r2SCAN+rVV10 run on AgCeTeSe (R-3m) finished: conduction-band effective mass parallel to the ab plane = 20 m_0, electron effective mass along c = 23 m_0